Simulation summary

ZrGeSi2O8 (space group Cmm2, orthorhombic) | rigid-ion Morse (force field) | unit cell volume (Z = 2): 232.8 Å³ | volume per atom: 9.699 Å³
Li4TaIr3O8 (space group R-3m, rhombohedral) | PET-OMat-S (machine-learned potential) | unit cell volume (hexagonal axes): 482.3 Å³ | number of atoms in the cell: 48
MgV2O6 (space group C2/m, monoclinic) | PBE | unit cell volume (Z = 2): 247.4 Å³
CaAuZn2Sn (space group I4mm) | HSE06 | unit cell volume (Z = 2): 218.5 Å³
SnGe2Te3 (space group P1, triclinic) | optB88-vdW | unit cell volume: 186.3 Å³ | number of atoms in the cell: 6 | volume per atom: 31.05 Å³
Zn3InPAs2 (space group P-6m2) | PBE | unit cell volume (Z = 1): 151.0 Å³
IrCu (space group Pm-3m, cubic) | MS-B86bl | unit cell volume (Z = 1): 25.36 Å³
HoPd2In7 (space group I4/mmm, tetragonal) | r2SCAN | unit cell volume (20 atoms): 454.0 Å³
Cu3NbSe3S (space group R3m, rhombohedral) | PBE | unit cell volume (hexagonal axes, Z = 3): 548.3 Å³ | volume per atom: 22.84 Å³
GaBiSe (space group C2/m, monoclinic) | rev-vdW-DF2 | unit cell volume (Z = 4): 344.3 Å³
Ba5Co5O14 (space group C2, monoclinic) | r²SCAN+U | unit cell volume (Z = 2): 660.5 Å³ | volume per atom: 13.76 Å³
Re2S3Te (space group P3m1) | PBE+D3(BJ) | unit cell volume: 111.0 Å³ | number of atoms in the cell: 6
HfTi2C2N (space group P3m1, trigonal) | LDA | unit cell volume: 61.68 Å³ | number of atoms in the cell: 6
Ba2MgSe2I2 (space group I4/mmm, tetragonal) | SevenNet-0 (machine-learned potential) | unit cell volume: 499.2 Å³ | number of formula units Z: 2
ReMoO6 (space group Cmmm, orthorhombic) | r2SCAN | unit cell volume (Z = 6): 703.2 Å³
Ge2Sb2Te3S2 (space group Cm, monoclinic) | PBEsol | unit cell volume (Z = 2): 492.8 Å³